Crystal & Case & Functional & Calculated band-gap energy [eV] \\
\hline
CsCNS & (100) film, about 8 Å thick & HSE06@PBE & 5.0 \\